Calculated properties

hexagonal TiB2; r²SCAN; e-ph coupling constant 0.119; electronic mean free path ℓ at 300 K 37.13 nm
Ti6GaSb [Pm-3]; PBEsol (remark: doubtful); e-ph coupling constant 0.960; electronic mean free path ℓ at 300 K 1.048 nm
TiTaRe2 [Pmmm]; r²SCAN; e-ph coupling constant 0.234; electronic mean free path ℓ at 300 K 16.31 nm
NiZnTe [F-43m]; r²SCAN; e-ph coupling constant 0.220; electronic mean free path ℓ at 300 K 10.01 nm
BaSrSnGe [Amm2]; r²SCAN; e-ph coupling constant 0.216; electronic mean free path ℓ at 300 K 9.287 nm
LaGe [Pnma]; PBEsol; e-ph coupling constant 0.518; electronic mean free path ℓ at 300 K 2.947 nm
NbTaC [P21/m]; r²SCAN; e-ph coupling constant 0.203; electronic mean free path ℓ at 300 K 14.75 nm